First-principles data

- chalcopyrite GaAs0.5P0.5: r²SCAN temperature coefficient of the valence band edge at 300 K (fixed lattice) 0.13 meV/K, zero-point shift ΔE_VBM without lattice expansion 25 meV, fixed-lattice ΔE_VBM(300 K) 50 meV
- BiI3/SnS heterobilayer: r2SCAN+rVV10 with HSE06 band edges (remark: this method failed a lab check: barrier for holes) ΔE_v (SnS relative to BiI3) 1.67 eV
- PbTe2 [No. 205], holes: r2SCAN + spin-orbit coupling (remark: The undoped crystal's own electrons and holes change the coefficient by 10 μV/K or more up to 10¹⁹ per cm³ at 300 K, up to 10¹⁹ at 600 K and up to 10²⁰ at 900 K, and the second set's often at heavier doping and lower temperature too. Those values hang on the gap, and on giving electrons and holes the same relaxation time. r2SCAN can close a real gap. HSE06 gives these bands no gap) maximum power factor per unit relaxation time (PF/τ) for Seebeck magnitudes ≥ 100 μV/K at 300 K 1.7 ×10¹⁰ W/(m K² s), maximum power factor per unit relaxation time (PF/τ) for Seebeck magnitudes ≥ 100 μV/K at 600 K 5.8 ×10¹⁰ W/(m K² s), maximum power factor per unit relaxation time (PF/τ) for Seebeck magnitudes ≥ 100 μV/K at 900 K 13 ×10¹⁰ W/(m K² s)
- SnS [No. 11], neutral vacant sulfur site, 32-atom cell, Sn-rich: r²SCAN (remark: doubtful: it includes the strain energy of another functional's geometry) E_f 1.21 eV
- CaLaPt2P2 [P-3m1]: r²SCAN ρ × λ (worst axis) 645 ×10⁻¹⁶ Ω m²
- PbGa2I2Br2 [C2/m]: r2SCAN shifted to the HSE06 gap + spin-orbit coupling calculated optical absorption onset relative to E_g 0.06 eV, threshold energy for direct absorption of 10 per micrometer 2.68 eV, absorption coefficient at 589 nm from direct transitions 0.00 per μm, ideal solar cell efficiency for a 0.5 μm thick absorber with direct absorption only 12.1 %
- Sc4Rh3Ge [Pmmm]: r²SCAN L* (CIELAB colour) 71, CIELAB a* 7, yellowness (b*) 10, chroma C* 12
- ScMgRhSn [No. 216]: r²SCAN bulk modulus divided by modulus of rigidity 3.04, longitudinal sound velocity 4.89 km s⁻¹, v_t 2.34 km s⁻¹, average elastic wave velocity v_m 2.63 km s⁻¹, θ_D 300 K, κ_ph,min 0.78 W/(m K)
- Th5Ge3 [No. 193]: r2SCAN+rVV10 magnetization M 0.00 μB per atom
- TaNi4Al5 [No. 123]: r²SCAN mean atomic volume 12.7 Å³/atom
- Mn2P4O13 [C2221]: r2SCAN+U magnetization M 0.00 μB per atom
- Mg3Mo2O8(OH)2 [No. 14]: HSE06 calculated band-gap energy 5.65 eV
- amorphous yttrium hafnium lanthanum oxynitride (Hf/(Y+Hf+La) = 0.38, La/(Y+Hf+La) = 0.23, N/(N+O) = 0.45): r2SCAN with HSE06's shift (remark: a learned potential made the glass) calculated Tauc bandgap E_g 3.174 eV, refractive index (633 nm) 2.339
- PtSbS [No. 198]: r²SCAN mean coefficient of linear thermal expansion at 1000 K 9.5 10⁻⁶/K, mean coefficient of linear thermal expansion at 1300 K 9.6 10⁻⁶/K
- La3PtCu [No. 12]: r²SCAN mean atoms-in-molecules (AIM) charge on La 0.99 e, mean atoms-in-molecules (AIM) charge on Pt -1.88 e, mean atoms-in-molecules (AIM) charge on Cu -1.10 e
- Ni2RhGa [No. 123]: r²SCAN formation energy -0.30 eV/atom
- Sb2Se2Te [No. 160], +0.75% shear strain between [11-20] and [1-100]: HSE06+D3 ⟨d_NN⟩ 2.883 angstrom, minimum first-shell coordination distance d_min of Sb 2.786 angstrom, longest Sb bond length in the first coordination shell 3.001 angstrom
- TlCuFeF6 [No. 5]: r2SCAN+U magnitude of the Cu spin magnetic moment with spin-orbit coupling 0.77 μ_B, magnitude of the Fe spin magnetic moment with spin-orbit coupling 4.03 μ_B, total spin mag. moment incl. SO coupling 4.00 μB per formula unit
- BaAuZn2 [No. 160]: HISS mean atomic volume 26.0 Å³/atom
- LaAu2F8 [I422]: r²SCAN cohesive energy E_c 3.89 eV/atom, ρ_calc 6.22 g/cm³, formation energy per atom including spin-orbit coupling -2.283 eV/atom
- NaCaPaO4 [No. 74]: r²SCAN electron band mass 9.10 mₑ
- Au3Sn4As [No. 65]: r²SCAN Fermi-level DOS including spin-orbit effects 0.42 per eV per atom
- Re(10-10) grown on rhombohedral CuAlO2(01-12): r2SCAN+rVV10 shortest interatomic distance across the interface 2.09 angstrom, interfacial dipole 0.843 eV
- CsY2TlS4 [No. 187], on the lattice of CsY2TlSe4: HSE06 calculated band-gap energy 2.70 eV